{"compound": "PtTe₂", "space_group": "Pa3̄", "method": "DFT (PBEsol)", "remark": "doubtful: the k-mesh, or the interpolation on it, may be too coarse", "mean linear thermal expansion coefficient at 300 K [10⁻⁶/K]": 9.301, "mean Grüneisen parameter at 300 K": 1.733, "experimental value": "PtTe2 (Cd(OH)2 type, P-3m1): linear thermal expansion coefficient 27 10⁻⁶/K (powder, along c, 293 to 864 K, high-temperature X-ray diffraction)"}
{"compound": "Ag₃CuMg₄Sb₄", "space_group": "P4̄3m", "method": "DFT (r2SCAN)", "remark": "doubtful: differences from other cells or methods may come from unequal k-meshes, smearings or other settings", "mean linear thermal expansion coefficient at 300 K [10⁻⁶/K]": 16.91, "mean Grüneisen parameter at 300 K": 1.901}